| Compound | Symmetry | Case | Theory | Result |
|---|---|---|---|---|
| orthorhombic Cs₃CuO₃ | Pbca, orthorhombic | - | r²SCAN+U | elastic shear modulus 12 GPa; elastic modulus 31 GPa |
| monoclinic Ta₂NiSi₂ | C2/m, monoclinic | - | r2SCAN | elastic shear modulus 121 GPa; elastic modulus 310 GPa; Poisson's ratio ν 0.28; ρ 11.3 g/cm3; bulk modulus 231 GPa; A^U 0.16 |
| monoclinic Cu₂MgV₂O₈ | C2/m, monoclinic | - | HSE06 | calculated direct gap Eg^dir 3.77 eV |
| monoclinic AgCrO₃F | C2/m, monoclinic | isolated sheet, number of layers: 1 | rVV10 | cleavage energy 0.41 J/m2 |
| monoclinic Ag₃PdBr₆Cl₂ | C2/m, monoclinic | - | r²SCAN+rVV10 | n(Ag 4d) per atom summed over filled states 9.8; EF-referenced center of mass of the occupied Ag 4d partial DOS -2.81 eV; n(Pd 4d) per atom summed over filled states 8.6; EF-referenced center of mass of the occupied Pd 4d partial DOS -4.04 eV; n(Br 4p) per atom summed over filled states 5.3; EF-referenced center of mass of the occupied Br 4p partial DOS -2.73 eV |
| rhombohedral perovskite LaAlO₃ | - | - | r2SCAN | magnetization M 0.00 μB per atom |
| orthorhombic BaMnO₂Se | Cmcm, orthorhombic | - | r2SCAN | B/G ratio 2.01; compressional wave velocity 4.26 km s⁻¹; transverse sound velocity 2.33 km s⁻¹; average sound speed v_avg 2.60 km s⁻¹; Debye temperature θD 282 K; minimum phonon thermal conductivity 0.66 W/m·K |
| orthorhombic CsCaAlF₆ | Imma, orthorhombic | - | r2SCAN | formation energy relative to the convex hull 0.0 meV atom⁻¹; cohesive energy Ec 5.14 eV/atom; ρ 3.59 g/cm3 |
| triclinic C₁₂H₂₄Cl₂N₄NiO₁₈Sr₂ | P-1, triclinic | - | r²SCAN+U+rVV10 | average Bader volume of Sr 16.6 Å^3; average Bader volume of Ni 9.0 Å^3; average Bader volume of C 7.4 Å^3; average Bader volume of O 17.1 Å^3; average Bader volume of N 13.7 Å^3; average Bader volume of H 2.7 Å^3 |
| cubic Y2O3 | Ia-3 | C on Y's site, site 24d at 0.28 0 0.25 | DD-RSH-CAM | zero-phonon line for hole capture in charge state -2 6.36 eV; Franck-Condon shift dFC for capture of a hole by a center of charge -2 1.62 eV; average vibrational quantum for hole capture by a center of charge -2 103 meV; lower-bound Huang-Rhys factor for capture of a hole by the defect with charge -2 15.7; classical hole capture barrier from the configuration coordinate diagram (initial charge -2) 3.47 eV; luminescence band maximum for radiative capture of a hole by the defect with charge -2 4.74 eV |
| Heusler FeCo₂Ge | Fm-3m, cubic | - | TM | DOS near EF (about ±0.2 eV) 0.688 states/eV per atom; mean magnitude of the group velocity on the Fermi surface 3.048 10⁵ m/s; degree of spin polarisation around EF -51.40 %; largest local spin magnetic moment μ_spin 2.932 Bohr magnetons |
| monoclinic TlEuW₂O₈ | C2/c, monoclinic | - | r²SCAN shifted to the HSE06 gap | n∞ 2.14; optical permittivity ε_opt 4.59; n at 589 nm 2.22; zero-frequency electronic birefringence Δn(0) 0.079; double refraction for 589 nm light 0.108; direct optical absorption onset E_onset at 1 μm⁻¹ 2.77 eV |
| KGeP | P63mc | - | r2SCAN | K0 40 GPa |
| HgV2O2F8 | P-1 | - | r²SCAN+rVV10 | formation energy relative to the convex hull 0.0 meV atom⁻¹; cohesive energy Ec 4.43 eV/atom; ρ 4.95 g/cm3; formation energy with SOC -2.624 eV/atom |
| orthorhombic Y₂MnN₃ | Immm, orthorhombic | - | r2SCAN | closest Mn–N contact distance 1.87 Å; closest Y–N contact distance 2.32 Å |
| CsAuSiH6 | P1 | - | r2SCAN | formation energy relative to the convex hull 44 meV atom⁻¹; cohesive energy Ec 2.65 eV/atom; ρ 3.92 g/cm3; formation energy with SOC -0.114 eV/atom |